Calculated properties

[DFT-HSE06] Br1 Cs2 H1 O1 (P2_1/m): calculated band gap = 5.00 eV
[DFT-r2SCAN] Nb1 O8 Ta2 W1 (P-1): calculated band gap = 0.00 eV
[DFT (LDA)] S6 Sn2 V1 (P-3m1), +3% uniaxial strain along [0001], other dimensions held: calculated band gap = 0.00 eV
[DFT-PBEsol] Li2BiNbS6 (R3), on the lattice of Li2TaNbS6: calculated band gap = 0.00 eV